DFT results

## orthorhombic AlH₄Li (Pban)
DFT-r2SCAN results
first-stage gravimetric H₂ release capacity: 5.31 %